Q: What does r2SCAN give for Zr-Si-Ti-P metallic glass (28 at.% Si, 16 at.% Ti and 5 at.% P, balance Zr) (remark: a learned potential made the glass; this method failed its lab check)?
A: The κ_tot at 100 K is 1.57 W/(m·K), the κ_tot at 150 K is 2.23 W/(m·K), the κ_tot at 200 K is 2.85 W/(m·K), the κ_tot at 250 K is 3.46 W/(m·K), the κ_tot at 400 K is 5.28 W/(m·K) and the κ_tot at 500 K is 6.52 W/(m·K).

Task: estimate the r2SCAN result for Ti-Ni metallic glass (46 at.% Ni, balance Ti) (remark: a learned potential made the glass; some cells are partly ordered; this method failed its lab check).
Answer: κ_tot at 600 K 8.22 W/(m·K)